RbAgNiO2 [Cccm]; PBE+U; cell volume (Z = 8): 669.6 Å³
RbTe2O4Cl [P4/mmm]; r²SCAN+rVV10; conventional cell volume (8 atoms): 135.0 Å³
TiSnO4 [Pnc2]; r2SCAN meta-GGA; unit cell volume (12 atoms): 133.8 Å³
ReFeCo [P3m1]; WC; cell volume V: 36.68 Å³; number of formula units Z: 1
Ag8Ga3 [C2/m]; r2SCAN meta-GGA; conventional cell volume: 371.1 Å³; number of atoms in the cell: 22
Ti5In2Sn [I4/mmm]; r2SCAN meta-GGA; conventional cell volume: 298.1 Å³; number of formula units Z: 2; volume per atom: 18.63 Å³
high-temperature hexagonal caesium copper trichloride; DFT (PBE); cell volume V: 282.0 Å³; number of atoms in the cell: 10; volume per atom: 28.20 Å³
Y2ScIn3Se6 [C2/m]; DFT (PBEsol) (remark: doubtful: it relaxed to a cell whose proportions differ from the given one's by over 8%); unit cell volume (24 atoms): 627.9 Å³; volume per atom: 26.16 Å³
VCrPt2 [P4/mmm]; r2SCAN meta-GGA (remark: doubtful); unit-cell volume (4 atoms): 57.16 Å³; volume per atom: 14.29 Å³
AlInN2 [P-4m2]; r2SCAN meta-GGA; unit cell volume: 51.14 Å³; number of atoms in the cell: 4
yttrium nickel borocarbide [I4/mmm]; DFT-LDA; unit cell volume: 122.7 Å³; number of atoms in the cell: 12; volume per atom: 10.22 Å³
MgZr2Zn6 [P6/mmm]; DFT (PBE); conventional cell volume: 155.8 Å³; number of atoms in the cell: 9; volume per atom: 17.31 Å³
Y2NiSiO6 [C2/m]; r²SCAN+U; unit cell volume (20 atoms): 206.4 Å³
antimony sesquioxide [Pccn]; DFT (PBEsol); cell volume (Z = 4): 329.2 Å³
HfRh3 [Pm-3m]; r2SCAN meta-GGA; volume of the conventional unit cell: 60.03 Å³; number of atoms in the cell: 4
ZrTiSi2 [Pmn21]; PET-MAD-S 1.6 (machine-learned potential); volume of the conventional unit cell: 130.2 Å³; number of atoms in the cell: 8